{"compound": "Co₅Rh₂Ni", "space_group": "Cm", "method": "SevenNet-l3i5 (machine-learned potential)", "volume of the conventional unit cell (Z = 2) [Å³]": 189.6}
{"compound": "Li2SrTa2S7", "space_group": "I4/mmm", "method": "PET-MAD-S 1.6 (machine-learned potential)", "volume of the conventional unit cell [Å³]": 481.9, "number of formula units Z": 2}
{"compound": "In4GaAs2Sb3", "space_group": "I-4m2", "method": "PBEsol", "volume of the conventional unit cell [Å³]": 622.0, "number of formula units Z": 2}
{"compound": "ordered Mg₀.₂Cd₀.₈Te", "space_group": "I4̄m2", "method": "PET-OMAD-S (machine-learned potential)", "volume of the conventional unit cell (20 atoms) [Å³]": 681.5}
{"compound": "RuCo2", "space_group": "P-3m1", "method": "PBEsol", "remark": "not the ground state", "volume of the conventional unit cell (Z = 1) [Å³]": 34.44}
{"compound": "barium zinc niobium oxide", "space_group": "P3̄m1", "method": "r2SCAN", "volume of the conventional unit cell (15 atoms) [Å³]": 206.5}
{"compound": "BiTaO4", "space_group": "Pnna", "method": "PBE0", "volume of the conventional unit cell (24 atoms) [Å³]": 333.1}
{"compound": "Mn5Co", "space_group": "Cmmm", "method": "r2SCAN", "volume of the conventional unit cell [Å³]": 163.6, "number of atoms in the cell": 12, "volume per atom [Å³]": 13.63}
{"compound": "BaAg₂Te₂", "space_group": "I4/mmm", "method": "LDA", "volume of the conventional unit cell [Å³]": 268.8, "number of formula units Z": 2, "volume per atom [Å³]": 26.88}
{"compound": "RbTlTe", "space_group": "Pnma", "method": "PBEsol", "volume of the conventional unit cell (12 atoms) [Å³]": 488.9}
{"compound": "Bi₄O₄TeSe", "space_group": "Cmmm", "method": "PBE+D3", "volume of the conventional unit cell [Å³]": 400.9, "number of formula units Z": 2}
{"compound": "Sc3ZnIn3Si2", "space_group": "P-62m", "method": "r²SCAN+D3(BJ)-ATM+SOC", "volume of the conventional unit cell [Å³]": 174.4, "number of formula units Z": 1}